Computed values

- TaSc15Bi12Ca16S20(01-18) (R3m): r²SCAN+rVV10 surface energy σ 0.6 J/m^2
- La2PdIrIn4 (Amm2): PET-OMAD-S (machine-learned potential) softest optical mode frequency at q = 0 (negative if unstable) 55.13 cm⁻¹
- stannite CoCu2SiS4(001), half a layer of Cu termination above 2 S, from the bulk band edges: DFT-r2SCAN surface IP 4.8 eV
- InGaAlAs3 (Cm): PET-OMAD-S+D3(BJ) (machine-learned potential) bulk elastic modulus 66 GPa
- filled skutterudite Fe4PrP12: PBEsol, Reuss's bound at 300 K, on the crystal relaxed again in that bulk elastic modulus 167 GPa
- InPt3Sr2Si4 (P-4m2): DFT-r2SCAN partial DOS of Sr 4d states at EF per eV and Sr atom 0.32, partial DOS of Pt 5d states at EF per eV and Pt atom 0.23, partial DOS of In 5s states at EF per eV and In atom 0.020, partial DOS of In 5p states at EF per eV and In atom 0.15, partial DOS of Si 3p states at EF per eV and Si atom 0.37
- SnZr2(001) (Pnma), d_slab = 9.1 Å: DFT-PBEsol work function 3.4 eV
- Bi3In3Sr2 (Pmmm): r²SCAN+rVV10 real part of the relative permittivity at 633 nm -17, dielectric loss factor ε″ at 633 nm wavelength 21
- Mn2DyO5 (Pbam): r²SCAN+U avg. Bader vol. (Dy) 12.9 Å³, avg. Bader vol. (Mn) 7.7 Å³, avg. Bader vol. (O) 11.8 Å³
- CoSO4 (Pmn21): r²SCAN+U largest magnetic moment from the spin density integrated over an atomic sphere 2.63 Bohr magnetons, ΔE (lowest non-altermagnetic order minus lowest altermagnetic order) -3.2 meV per magnetic atom [experiment: CoSO4 (β, Pnma): ordered moment = 3.84 μB (for Co, 4.2 K, neutron diffraction)]
- W3MoS2Te6 (Pmm2), neutral W vacancy (site 3 of 3), 24-atom cell, from the pure elements: rVV10 formation energy E_f 1.7 eV
- AgLi5H4At2 (C222): r²SCAN+D3(BJ)-ATM electron effective mass m* 0.67 mₑ
- Ba2Ca3Au2 (C2/m): DFT-r2SCAN elastic stiffness C44 13.6 GPa, elastic stiffness C55 10.4 GPa, elastic stiffness C66 13.2 GPa, elastic stiffness C15 2.3 GPa, elastic stiffness C25 -0.2 GPa, elastic stiffness C35 0.3 GPa
- amorphous Be0.7Y0.3O1.15 deposited on GaN: r²SCAN with hybrid band edges (remark: a learned potential made the glass) valence band discontinuity ΔEv (positive if higher in the semiconductor) 1.557 eV
- Pt3W (R-3m): optB88-vdW mean density of states in a window of roughly ±0.2 eV centred on EF 0.805 states/eV per atom
- 3R-InAgO2, point defect Ni_In: DD-RSH-CAM E(0/−) - E_VBM 0.51 eV, E_CBM - E(0/−) 1.85 eV